Sc2Ag4Zn3 (space group Fmmm) by r2SCAN meta-GGA -> number of 3d electrons per scandium atom in filled states 2.0, barycentre of the filled part of the Sc 3d band referenced to the Fermi energy -1.62 eV, number of 4d electrons per silver atom in filled states 9.8, barycentre of the filled part of the Ag 4d band referenced to the Fermi energy -5.12 eV, number of 3d electrons per zinc atom in filled states 10, barycentre of the filled part of the Zn 3d band referenced to the Fermi energy -7.50 eV
La2Ag3Al5 (space group Ibam) by r2SCAN meta-GGA -> V_zz at the La nucleus 5.98 ×10²¹ V/m², La-site field-gradient asymmetry parameter 0.05, La NQCC (absolute value) 29.8 MHz, highest zero-field quadrupole resonance frequency of the La nuclei 6.39 MHz